DFT results

Ag2HSeI in P21/m by DFT (LDA) (remark: doubtful: the gap is so narrow that the bands may be inverted) → mean electron effective mass 0.15 electron masses
RuOBr2 in No. 71 by r2SCAN+rVV10 → mean electron effective mass 0.54 electron masses
LiLaAmSbO6 in No. 2 by DFT-r2SCAN → mean electron effective mass 6.30 electron masses
SnOF2 in No. 29 by r2SCAN+rVV10 → mean electron effective mass 0.44 electron masses
LiLa2RuO6 in C2/m by DFT-r2SCAN (remark: doubtful) → mean electron effective mass 1.22 electron masses
K2GeP2 in No. 72 by r2SCAN+rVV10 → mean electron effective mass 1.10 electron masses
HgMn3S2Te2 in No. 8 by DFT-r2SCAN → mean electron effective mass 0.25 electron masses
Y3GaS6 in No. 36 by DFT-r2SCAN → mean electron effective mass 0.87 electron masses
AgMoTeO6 in No. 163 by DFT-r2SCAN → mean electron effective mass 2.90 electron masses
In4AlP4As in Imm2 by DFT-HSE06 → mean electron effective mass 0.10 electron masses
Ca(NH3BH3)2(BH4)2 in No. 41 by r2SCAN+rVV10 → mean electron effective mass 1.30 electron masses
Li4AlRuO6 in No. 5 by DFT-r2SCAN → mean electron effective mass 6.50 electron masses
C13H12F3NO2 in P21 by r2SCAN+rVV10 → mean electron effective mass 3.80 electron masses
C24H16F4I2N2 in No. 2, +2.4% strain applied along the [010] axis by MS-PBEl (remark: doubtful) → mean electron effective mass 6.19 electron masses
LiPuS2 in R-3m by DFT-r2SCAN → mean electron effective mass 12.00 electron masses
Ca2Bi2O2Se3 in No. 12 by DFT-r2SCAN → mean electron effective mass 0.39 electron masses
NaGaSiF6 in No. 149 by DFT-r2SCAN → mean electron effective mass 1.20 electron masses
C14H12ClNO2S in No. 2 by r2SCAN+rVV10 → mean electron effective mass 2.90 electron masses
Ag2TlPBr6 in R-3 by DFT-PBEsol (remark: doubtful) → mean electron effective mass 0.58 electron masses
Sb4O2S3 in No. 2 by r2SCAN+rVV10 → mean electron effective mass 0.70 electron masses
Mn3Ta2O8 in No. 88 by r2SCAN+U → mean electron effective mass 17.00 electron masses
CsBe2P3O10 in No. 15 by DFT-r2SCAN → mean electron effective mass 0.54 electron masses
Ca2NiTeO6 in P21/c by r2SCAN+U → mean electron effective mass 0.57 electron masses
Sr2CeNpAs4 in P2/m by r2SCAN+rVV10 → mean electron effective mass 39.00 electron masses